Simulation summary

| Formula | Symmetry | System | Method | Result |
|---|---|---|---|---|
| delafossite CuScO2 | R-3m | wavelength: 193 | HSE06 with independent particles, at long wavelengths | static refractive index (HSE06, independent-particle approximation) 2.09; zero-frequency IPA birefringence from the HSE06 band structure 0.154 |
| tetragonal Ag₅ZnSn | P4/mmm | - | r²SCAN | electron occupation of the 5p subshell per tin atom 3.2; tin 5p band centre (filled states only, Fermi level at zero) -3.17 eV |